{"formula": "MgP₄", "sg": "#14", "xc": "r2SCAN + SOC", "remark": "The undoped crystal's own electrons and holes change the coefficient by 10 μV/K or more up to 10¹⁹ per cm³ at 900 K, and the second set's often at heavier doping and lower temperature too. Those values hang on the gap, and on giving electrons and holes the same relaxation time. r2SCAN usually makes a gap too narrow. HSE06 gives these bands a gap of 1.20 eV", "undoped Seebeck coefficient at 600 K [uV/K]": -39, "undoped Seebeck coefficient at 900 K [uV/K]": -35}